First-principles data

Crystal & Symmetry & Functional & Result \\
\hline
Cu5Pb2O6 & P-31m & PBE & cell volume V (Z = 1) 181.8 Å³ \\
defect chalcopyrite zinc indium telluride & - & PBE & volume of the conventional unit cell (Z = 2) 492.8 Å³ \\
SrCa$_6$Ir & C2/c & r2SCAN & volume of the conventional unit cell 1299 Å³; number of atoms in the cell 32 \\
Li$_2$CeBr$_6$ & P$\bar{3}$1m & r2SCAN+rVV10 & unit-cell volume 254.3 Å³; number of atoms in the cell 9 \\
Sr$_4$Ce$_4$O$_{11}$(O$_2$) & P1 & r2SCAN & volume of the unit cell 326.6 Å³; number of formula units Z 1; volume per atom 15.55 Å³ \\
hcp gold & P6$_3$/mmc & LDA & conventional cell volume (2 atoms) 33.81 Å³ \\
Li$_2$YAg$_2$Te$_4$ & P$\bar{3}$m1 & r2SCAN+D4 & unit cell volume (9 atoms) 236.2 Å³ \\
Ba$_3$HfZrTiO$_9$ & P3m1 & r2SCAN & volume of the unit cell (15 atoms) 210.2 Å³ \\